DFT results

crystal	symmetry	method	CIE L*	a* coordinate in CIELAB color space	yellowness (b*)	CIE 1976 a,b chroma
MgHfP2	R-3m, No. 166	r²SCAN	76	0.00	20	20
YBi2O4Te	P4/mmm, No. 123	r²SCAN	44	3	-14	14